First-principles data

crystal, space group, case, method, adsorption energy of CO by HSE06 [eV]
ZrTaN, P4/nmm, (001) surface, the study of adsorption in HSE06 (starting from r²SCAN's structures), -0.697